{"compound": "TiCu₂BaTe₄", "space_group": "P3₁21, #152", "method": "r2SCAN", "density [g/cm³]": 5.49, "energy above competing phases [meV/atom]": 101, "cohesive energy [eV/atom]": 3.75}